First-principles data

DFT-HSE06 run on SrCaC2O6 (Pmc2_1) finished: electronic permittivity = 2.61, refractive index = 1.62, birefringence = 0.129, reflectance below the gap = 0.055, electronic polarisability = 10.3 Å³ per formula unit
PBEsol+U run on Nb3CaO8 (Cm) finished: electronic permittivity = 5.06, ionic permittivity = 40.5, refractive index = 2.25, birefringence = 0.149, reflectance below the gap = 0.148, electronic polarisability = 23.6 Å³ per formula unit
DFT-r2SCAN run on InGaWO6 (P-31c) finished: electronic permittivity = 4.92, ionic permittivity = 24.1, refractive index = 2.22, birefringence = 0.188, reflectance below the gap = 0.143, electronic polarisability = 13.8 Å³ per formula unit
DFT-HSE06 run on RuCoBaO6 (P312) finished: electronic permittivity = 7.17, refractive index = 2.68, birefringence = 0.950, reflectance below the gap = 0.208, electronic polarisability = 20.1 Å³ per formula unit
DFT-r2SCAN run on LaNaP2O7 (Pnma) (remark: has imaginary modes) finished: electronic permittivity = 2.78, refractive index = 1.67, birefringence = 0.039, reflectance below the gap = 0.062, electronic polarisability = 13.0 Å³ per formula unit, highest polar longitudinal frequency = 1232 cm-1
DFT-HSE06 run on rocksaline MoMgN2 finished: electronic permittivity = 10.8, refractive index = 3.29, birefringence = 1.191, reflectance below the gap = 0.285, electronic polarisability = 7.06 Å³ per formula unit
DFT-r2SCAN run on ScMg2BiO6 (R3) finished: electronic permittivity = 4.37, ionic permittivity = 9.21, refractive index = 2.09, birefringence = 0.023, reflectance below the gap = 0.125, electronic polarisability = 14.6 Å³ per formula unit
DFT-HSE06 run on scheelite-type sodium technetate(VII) finished: electronic permittivity = 2.97, refractive index = 1.72, birefringence = 0.064, reflectance below the gap = 0.070, electronic polarisability = 7.75 Å³ per formula unit
r2SCAN+U and HSE06 run on Na2NiVF7 (Imma) (remark: has imaginary modes) finished: electronic permittivity = 2.13, refractive index = 1.46, birefringence = 0.020, reflectance below the gap = 0.035, electronic polarisability = 8.98 Å³ per formula unit, highest polar longitudinal frequency = 636 cm-1
DFT-HSE06 run on MnRhSnO6 (P42nm) finished: electronic permittivity = 7.42, refractive index = 2.72, birefringence = 0.099, reflectance below the gap = 0.214, electronic polarisability = 15.6 Å³ per formula unit
r2SCAN0 run on La4Zn3O9 (Pnma) finished: electronic permittivity = 4.05, lowest optical vibration at Γ = 28 cm⁻¹, highest vibration at Γ, with the longitudinal shift = 698 cm⁻¹
revPBE+D3 run on chalcopyrite zinc silicon diarsenide (I-42d) finished: electronic permittivity = 12.2 [experimental value: electronic permittivity = 10.475 (along c)]
r2SCAN and r2SCAN+rVV10 run on antiperovskite Sr3SbN finished: electronic permittivity = 8.22, ionic permittivity = 19.1, refractive index = 2.87, birefringence = 0.000, reflectance below the gap = 0.233, electronic polarisability = 23.2 Å³ per formula unit
HSE06, on the structure from r2SCAN+U run on MnNaK2O4 (P2_1/m) finished: electronic permittivity = 2.68
r2SCAN+U and HSE06 run on VNbO4 (C2/m) finished: electronic permittivity = 4.60, ionic permittivity = 11.4, refractive index = 2.15, birefringence = 0.084, reflectance below the gap = 0.133, electronic polarisability = 10.0 Å³ per formula unit
DFT-HSE06 run on GaSr3Na3As4 (P6_3mc) finished: electronic permittivity = 7.17, refractive index = 2.68, birefringence = 0.133, reflectance below the gap = 0.208, electronic polarisability = 47.8 Å³ per formula unit